{"compound": "Hf5ZrRuS", "space_group": "P1, triclinic", "method": "PBEsol", "volume of the conventional unit cell [Å³]": 158.0, "number of formula units Z": 1, "volume per atom [Å³]": 19.76}
{"compound": "IrSn2", "space_group": "Fm-3m, cubic", "method": "r2SCAN", "unit cell volume [Å³]": 257.2, "number of atoms in the cell": 12, "volume per atom [Å³]": 21.43}